DFT results

Crystal, Space group, Theory, Elastic constant (C11) [GPa], Elastic constant (C12) [GPa], Elastic constant (C13) [GPa], Elastic constant (C22) [GPa], Elastic constant (C23) [GPa], Elastic constant (C33) [GPa]
olivine Fe2SiS4, -, DFT-r2SCAN, 112, 44.2, 42.3, 115, 38.4, 160
yttrium aluminum germanide (YAlGe), Cmcm, DFT-r2SCAN, 173, 58.9, 32.1, 153, 40.3, 201